DFT results

We ran HSE on SrNiSi in P4/nmm and found that its lowest optical phonon at the zone centre (negative if imaginary) is 76.70 cm⁻¹.

When CaHgBr2 in R-3m is calculated with r²SCAN, the lowest optical phonon at the zone centre (negative if imaginary) is 15.91 cm⁻¹, the mean electronic relative permittivity is 3.265, the long-wavelength refractive index (mean over directions) is 1.807 and the birefringence (extraordinary less ordinary index) is -0.061.

We ran r²SCAN on GaAlN2 in P4/nmm and found that its lowest optical phonon at the zone centre (negative if imaginary) is 162.8 cm⁻¹, its mean lattice thermal conductivity at 300 K is 20.35 W/(m K), its lattice thermal conductivity across the c axis at 300 K is 22.30 W/(m K), its lattice thermal conductivity along the c axis at 300 K is 16.46 W/(m K) and its mean lattice thermal conductivity at 300 K with a single isotope of each element is 20.47 W/(m K).

We ran r²SCAN+D3(BJ) on Bi2TlO4F in C2/m (on the lattice of Bi2InO4F) and found that its lowest optical phonon at the zone centre (negative if imaginary) is 58.93 cm⁻¹, its mean electronic relative permittivity is 5.953 and its long-wavelength refractive index (mean over directions) is 2.440.

When Ag2HgSiSeTe3 in Cm is calculated with PET-MAD-S 1.6+D3(BJ) (machine-learned potential), the lowest optical phonon at the zone centre (negative if imaginary) is 20.22 cm⁻¹.

When NiO2F2 in P-1 (-1.2% uniaxial strain along [010]) is calculated with r²SCAN+rVV10, the lowest optical phonon at the zone centre (negative if imaginary) is 163.7 cm⁻¹.

We ran r²SCAN on KHI2 in R-3m and found that its lowest optical phonon at the zone centre (negative if imaginary) is 40.18 cm⁻¹, its mean electronic relative permittivity is 2.651, its long-wavelength refractive index (mean over directions) is 1.628 and its birefringence (extraordinary less ordinary index) is 0.372.

We ran r²SCAN on Ga4AlBN6 in R3 (at 6 GPa) and found that its lowest optical phonon at the zone centre (negative if imaginary) is 166.7 cm⁻¹.

When Cs2PdH4 in P42/mnm (+2.4% uniaxial strain along [001]) is calculated with r²SCAN, the lowest optical phonon at the zone centre (negative if imaginary) is 31.90 cm⁻¹, the mean electronic relative permittivity is 2.767, the long-wavelength refractive index (mean over directions) is 1.663 and the birefringence (extraordinary less ordinary index) is 0.018.

We ran SOGGA on Tl2ZrF6 in P-3m1 (at 7.5 GPa) and found that its lowest optical phonon at the zone centre (negative if imaginary) is 59.63 cm⁻¹, its mean electronic relative permittivity is 3.510, its long-wavelength refractive index (mean over directions) is 1.873 and its birefringence (extraordinary less ordinary index) is -0.055.

When LaPdSn in P-6m2 is calculated with MACE-MPA-0 (machine-learned potential), the lowest optical phonon at the zone centre (negative if imaginary) is 65.52 cm⁻¹.

When NaLi2AcP2 in P-3m1 is calculated with MACE-MPA-0 (machine-learned potential), the lowest optical phonon at the zone centre (negative if imaginary) is 99.91 cm⁻¹.

We ran HISS on CsZn4BiAs2 in P4/mmm and found that its lowest optical phonon at the zone centre (negative if imaginary) is -29.49 cm⁻¹.

We ran GGA-PBEsol on Pd4Se in P-42_1c (-1% biaxial strain in the (001) plane) and found that its lowest optical phonon at the zone centre (negative if imaginary) is 69.56 cm⁻¹.

When AlGaSnI6 in R3 (+0.5% uniaxial strain along [1-100]) is calculated with rVV10, the lowest optical phonon at the zone centre (negative if imaginary) is 26.12 cm⁻¹.

When PdNi3Ge2 in P3m1 is calculated with PET-OMat-S (machine-learned potential), the lowest optical phonon at the zone centre (negative if imaginary) is 44.76 cm⁻¹.

We ran SevenNet-0 (machine-learned potential) on Be3HgZn3Se7 in R3m and found that its lowest optical phonon at the zone centre (negative if imaginary) is 25.49 cm⁻¹.

We ran r²SCAN on Fe2Pd3Cu in P4/mmm (on the lattice of Fe2Pd3Au) and found that its lowest optical phonon at the zone centre (negative if imaginary) is 64.81 cm⁻¹.

We ran PET-OMAD-S (machine-learned potential) on LuRuZn2 in I4/mmm and found that its lowest optical phonon at the zone centre (negative if imaginary) is 111.7 cm⁻¹.

When Ga5Al3N8 in P3m1 is calculated with r²SCAN, the lowest optical phonon at the zone centre (negative if imaginary) is 66.34 cm⁻¹, the mean electronic relative permittivity is 4.916, the long-wavelength refractive index (mean over directions) is 2.217 and the birefringence (extraordinary less ordinary index) is 0.031.

We ran GGA-PBEsol on ScMoN3 in Cmcm and found that its lowest optical phonon at the zone centre (negative if imaginary) is 72.75 cm⁻¹.

When ScCo4Zn in F-43m (+1.5% uniaxial strain along [111]) is calculated with r²SCAN, the lowest optical phonon at the zone centre (negative if imaginary) is 126.0 cm⁻¹.

We ran GGA-PBEsol on Ti4VPd3 in P4/mmm and found that its lowest optical phonon at the zone centre (negative if imaginary) is 67.43 cm⁻¹.

When BaCdAsF in P4/nmm is calculated with SevenNet-0 (machine-learned potential), the lowest optical phonon at the zone centre (negative if imaginary) is 43.28 cm⁻¹.